formula  symmetry  case  theory  result
yttrium pentaphosphide (YP5)  P21/m  (10-2) surface plane, terminated by half a layer of P over YP2  r2SCAN  perpendicular relaxation of the outermost phosphorus atoms away from the slab's central plane 0.02 Å
Zr2SbP(10-10) surface  P63/mmc  terminated by Sb (out of Zr2Sb) over 2 Zr (out of Zr2Sb) and 2 P  r2SCAN  perpendicular relaxation of the outermost antimony atoms away from the slab's central plane 0.10 Å
NiRh3Ga2(11-20) surface  P-3m1  terminated by NiRh3Ga2 over NiRh3Ga2  r2SCAN  perpendicular relaxation of the outermost rhodium atoms away from the slab's central plane -0.09 Å; perpendicular relaxation of the outermost gallium atoms away from the slab's central plane 0.08 Å; perpendicular relaxation of the outermost nickel atoms away from the slab's central plane -0.01 Å
ScPtGa(100) surface  Pnma  terminated by Sc over Ga  r2SCAN  perpendicular relaxation of the outermost scandium atoms away from the slab's central plane -0.34 Å
YMg2Pt  Cmcm  (001) surface, ending in Mg over YPt  r2SCAN  perpendicular relaxation of the outermost magnesium atoms away from the slab's central plane -0.08 Å
CaZrRuO6  P-31c  (10-12) surface, ending in O over O and O  r2SCAN  perpendicular relaxation of the outermost oxygen atoms away from the slab's central plane -0.23 Å